First-principles data

NiPt₃ (space group No. 123), neutral vacancy on the nickel sublattice, Ni-rich growth conditions by r2SCAN → defect formation energy without geometry optimisation 1.52 eV, change in total magnetization -1.4 Bohr magnetons
K₃NaV₂O₇ (space group No. 12) by r2SCAN → absolute value of eQV_zz/h at the vanadium nucleus 5.36 MHz, highest nuclear quadrupole resonance frequency of vanadium 1.14 MHz
MnIn₂SbO₈ (space group No. 65) by r2SCAN+U → ε1 at 633 nm 5.4, imaginary dielectric function ε2(633 nm) 0.93
HoOsB₄ (space group No. 55) by r2SCAN → shear modulus 196 GPa, Young's modulus E 467 GPa, ν 0.19, ρ_calc 10.9 g/cm^3, bulk modulus of elasticity 249 GPa, A^U 0.05